{"formula": "CaCd₂ZnSe₄", "sg": "R3m", "xc": "MACE-MPA-0 (machine-learned potential)", "unit cell volume (hexagonal axes) [Å³]": 721.5, "number of atoms in the cell": 24}
{"formula": "Sc₂GeSe₄", "sg": "C2/m", "xc": "DFT (r2SCAN)", "unit-cell volume (14 atoms) [Å³]": 343.5}
{"formula": "Rb₃LuF₆", "sg": "C2/c", "xc": "DFT (r2SCAN)", "unit cell volume [Å³]": 2454, "number of formula units Z": 12}
{"formula": "zinc-blende InP", "xc": "AM05", "cell volume V [Å³]": 203.9, "number of atoms in the cell": 8}